formula	space group	system	functional	result	observed
Pd2Ag(001)	I4/mmm, #139	top layer Pd, then Pd	r2SCAN	workfunction 5.11 eV	-
Li	I4/mmm	-	PBEsol	compression modulus 14 GPa	Li (bcc, Im-3m): bulk modulus = 12 GPa